First-principles data

formula  symmetry  system  functional  remark  result
ScCuZn  Amm2  (001)-oriented surface  DFT (r2SCAN)  -  specific surface energy 1.4 J/m2
Sr2Pt8P  Amm2  -  DFT (r2SCAN)  metallic, and in good metals electrons carry most of the heat  bulk/shear modulus ratio 2.55; longitudinal acoustic velocity 4.09 km/s; S-wave velocity VS 2.07 km/s; average sound velocity 2.32 km/s; Debye temperature 261 K; lower limit of lattice thermal conductivity 0.65 W/(m·K)
MgGeS3  P21/c  -  r2SCAN+rVV10  -  Ge 4s PDOS per atom integrated over occupied states 1.2; mean energy of the filled germanium 4s states measured from the valence band edge -9.85 eV; Ge 4p PDOS per atom integrated over occupied states 2.2; S 3p PDOS per atom integrated over occupied states 4.8; mean energy of the filled sulfur 3p states measured from the valence band edge -2.05 eV
In2TeSe4  I4/m  valence-band holes  HSE06 + spin-orbit coupling  -  Seebeck coefficient at 300 K and a carrier concentration of 1e+18 cm⁻³ 707 uV/K; Seebeck coefficient at 300 K and a carrier concentration of 1e+19 cm⁻³ 509 uV/K; Seebeck coefficient at 300 K and a carrier concentration of 1e+20 cm⁻³ 312 uV/K; Seebeck coefficient at 300 K and a carrier concentration of 1e+21 cm⁻³ 129 uV/K
ZrNb  P4/nmm  -  DFT (r2SCAN)  -  average Bader charge of Zr 0.45 e; average Bader charge of Nb -0.44 e
CsTaWO6  Imma  -  DFT (r2SCAN)  has imaginary modes; without LO-TO splitting  maximum zone-center phonon frequency (no LO-TO splitting) 957 cm⁻¹
YZrIn2  Pmmm  -  DFT (r2SCAN)  -  minimum In–In interatomic distance 3.11 Å; dNN(Zr–In) 3.15 Å; minimum Y–Y interatomic distance 3.27 Å
BaAu2GeTe4  I222  n-type conduction  r2SCAN + spin-orbit coupling  The undoped crystal's own electrons and holes change the coefficient by 10 μV/K or more up to 10¹⁹ per cm³ at 300 K, up to 10²⁰ at 600 K and up to 10²⁰ at 900 K, and the second set's often at heavier doping and lower temperature too. Those values, of which some even have their sign reversed, hang on the overlap, and on giving electrons and holes the same relaxation time. r2SCAN can close a real gap. HSE06 gives these bands a gap of 0.11 eV  Seebeck coefficient at 300 K and a carrier concentration of 1e+18 cm⁻³ 3 uV/K; Seebeck coefficient at 300 K and a carrier concentration of 1e+19 cm⁻³ -16 uV/K; Seebeck coefficient at 300 K and a carrier concentration of 1e+20 cm⁻³ -58 uV/K; Seebeck coefficient at 300 K and a carrier concentration of 1e+21 cm⁻³ -35 uV/K
YNi4Al  F-43m  -  DFT (r2SCAN)  -  density of states at the Fermi level 0.69 per eV per atom
CaSO3  R-3  -  DFT (r2SCAN)  -  phononic thermal conductivity κph parallel to the crystallographic a axis at 300 K from the BTE at the r2SCAN level 1.28 W/(m·K); r2SCAN lattice thermal conductivity κL in the b direction at 300 K from the phonon Boltzmann equation 1.28 W/(m·K); lattice thermal conductivity κL in the c direction at 300 K from the phonon BTE with the r2SCAN functional 1.79 W/(m·K); κ-weighted median phonon MFP (r2SCAN, BTE, 300 K) 9.1 nm; lattice contribution to the thermal conductivity at 300 K (directional average, single isotope per element, r2SCAN + BTE) 1.45 W/(m·K); τ_4ph⁻¹/τ_tot⁻¹ for heat-carrying modes (r2SCAN-BTE, T = 300 K) 27.2 %
In2TiTa2Se6  C2/m  -  hybrid DFT (HSE06)  -  calculated fundamental gap including spin–orbit effects 0.00 eV
Pd7In5  C2/m  -  DFT (r2SCAN)  -  absorption cross section per particle volume (C_abs/V) for a small sphere immersed in water, 400 to 700 nm 28 μm²/μm³; absorption cross section per particle volume (C_abs/V) for a small sphere immersed in water, 700 to 1350 nm 4.6 μm²/μm³
Al5N2PAs2  R3m  at 8 GPa  DFT-PBEsol  -  lowest q = 0 optical phonon frequency ν_opt (minus sign if imaginary) 34.60 cm⁻¹
cubic ZrO2(110)/SiO2(100) (I-42d)  -  -  r2SCAN+rVV10  -  work of separation W_sep 2.26 J/m2; shortest interatomic distance across the interface 1.62 Å; interfacial dipole -2.97 eV
TbAuAl  Pnma  -  DFT (r2SCAN)  -  absorption cross section per particle volume (C_abs/V) for a small sphere immersed in water, 400 to 700 nm 22 μm²/μm³; absorption cross section per particle volume (C_abs/V) for a small sphere immersed in water, 700 to 1350 nm 5.6 μm²/μm³
TiTaF7  C2/m  -  r2SCAN+U+rVV10  the magnetic order is undecided  largest site-resolved magnetic moment 0.71 μ_B; saturation magnetization 0.10 T; energy gain of the FM state over the most stable alternative spin configuration 0.0 meV per magnetic atom
CuZn2AlTe4  I-42m  valence-band holes  r2SCAN + spin-orbit coupling  -  peak relaxation-time-normalized power factor at 300 K 5.8 ×10¹⁰ W/(m K² s); peak relaxation-time-normalized power factor at 600 K 18 ×10¹⁰ W/(m K² s); peak relaxation-time-normalized power factor at 900 K 35 ×10¹⁰ W/(m K² s)
Ca2LuWO6  C2/m  -  hybrid DFT (HSE06)  -  calculated band gap 1.4 eV
CdMn2O4  I41/amd  at 300 K  r2SCAN+U  -  frequency ω at which the normalized cumulative κL reaches 50% 68 cm⁻¹; frequency ω at which the normalized cumulative κL reaches 90% 283 cm⁻¹
TaFe  R-3m  -  PBEsol+DMFT at 600 K with a fixed double counting  -  DMFT magnetic-ion character of the band-edge states (lesser of the two edge values, 0 if there is no gap or a broad band defines it) 0.00 %
SbH4PO4F6  C2/c  -  r2SCAN + spin-orbit coupling  -  VB spin splitting 0.00 meV; spin-splitting parameter α of the valence band 0.00 eV Å; spin-splitting energy ΔE (CB) 0.00 meV; conduction band spin splitting parameter αc 0.00 eV Å
Hg2SeS  P-4m2  3 + 3 superlattice  DFT (r2SCAN)  -  calculated band gap 0.0 eV
BaSrGa2Ge2  P-3m1  -  DFT (r2SCAN)  -  shear modulus 39.6 GPa; Young's modulus 93.2 GPa; Poisson's ratio (μ) 0.18; ρ 5.35 g/cm^3; bulk modulus under hydrostatic loading 47.4 GPa; Ranganathan–Ostoja-Starzewski anisotropy index 0.32
ZnGaPO  Pca2_1  -  hybrid DFT (HSE06)  -  calculated band gap 1.9 eV
Ag4Cd4Ga3AlTe6Se6  P2  -  DFT (r2SCAN)  -  net magnetic moment μ 0.0 μB/atom
Ca12Ga8Al3Si12AsN36  P1  -  hybrid DFT (HSE06)  -  calculated band gap 3.6 eV
bixbyite Y2O3  Ia-3  interstitial Sn diffusion, q = +4  DFT (r2SCAN)  -  migration energy (Em) for three-dimensional transport 1.80 eV
Ag3(SeO4)F  P-43m  -  DFT (r2SCAN)  -  lattice vibrational free energy at 50 K 47 meV atom⁻¹; lattice vibrational free energy at 100 K 41 meV atom⁻¹; lattice vibrational free energy at 200 K 19 meV atom⁻¹; lattice vibrational free energy at 298 K -12 meV atom⁻¹; lattice vibrational free energy at 600 K -145 meV atom⁻¹; lattice vibrational free energy at 1000 K -380 meV atom⁻¹
W3MoGe2Si6  Pm  -  DFT (r2SCAN)  -  N(E) within ~0.4 eV of EF 0.122 states/eV per atom
AlN  -  B-for-Al substitution adjacent to a Be-for-Al substitution (BAl–BeAl)  hybrid DFT (HSE06)  the host may rearrange around B_Al–Be_Al(+1)  charge-state transition level (+/0) referenced to the VBM 0.27 eV; donor ionization energy (+/0) 5.33 eV
SbPS4  C2221  (110) surface, 5.4 Å film  DFT (r2SCAN)  -  CBM depth below vacuum 3.6 eV
CuBe2GaSe4  I-42m  -  DFT (r2SCAN)  -  frequency of the most intense Raman mode 213 cm⁻¹; percentage of the total Raman spectral area in the strongest line 33; Raman efficiency of the strongest peak 1500 ×10⁻⁹ per cm per sr; differential Raman cross section per unit volume summed over all lines 4600 ×10⁻⁹ per cm per sr; directionally averaged high-frequency permittivity 6.97